Simulation summary

- Ni4In (I4/m): r²SCAN modulus of elasticity in shear 60.4 GPa, E 162 GPa, Poisson's coefficient ν 0.34, D_calc 9.47 g/cm^3, bulk modulus −V(∂P/∂V) 170 GPa, elastic anisotropy (universal index) 1.3
- LaCdB5O10 (P21/c): r²SCAN modulus of elasticity in shear 64 GPa, E 168 GPa
- V2RuIr5 (Amm2): r²SCAN modulus of elasticity in shear 196 GPa, E 494 GPa, Poisson's coefficient ν 0.26, D_calc 17.6 g/cm^3, bulk modulus −V(∂P/∂V) 342 GPa, elastic anisotropy (universal index) 0.11
- alpha-cesium fluorosulfinate (Pnma): r²SCAN+rVV10 modulus of elasticity in shear 5 GPa, E 14 GPa
- YMoO3 (Pnma): r²SCAN+U modulus of elasticity in shear 71 GPa, E 190 GPa
- MgHf2Mo (P4/mmm): r²SCAN modulus of elasticity in shear 44.8 GPa, E 116 GPa, Poisson's coefficient ν 0.29, D_calc 9.78 g/cm^3, bulk modulus −V(∂P/∂V) 85.3 GPa, elastic anisotropy (universal index) 0.66
- Ba2PdAg (P21/m): r²SCAN modulus of elasticity in shear 12.9 GPa, E 33.4 GPa, Poisson's coefficient ν 0.29, D_calc 6.07 g/cm^3, bulk modulus −V(∂P/∂V) 26.5 GPa, elastic anisotropy (universal index) 0.27
- monoclinic double perovskite strontium yttrium niobate: r²SCAN modulus of elasticity in shear 78 GPa, E 198 GPa